DFT results

Formula	Space group	Case	Method	Remark	Result
Mg₂InPN₄	Pmn2₁, No. 31	Mg on the In site, chemical potentials set by the host's decomposition products	r²SCAN with HSE06 band edges	further charges may be stable	energy of formation for net charge +1 with the electron chemical potential at the VBM 1.90 eV; energy of formation for net charge 0 with the electron chemical potential at the VBM 1.25 eV; energy of formation for net charge -1 with the electron chemical potential at the VBM 1.97 eV
Sr₃In₂O₆	I4/mmm, No. 139	-	DFT-r2SCAN	-	calculated smallest direct band-gap energy Eg,dir 2.25 eV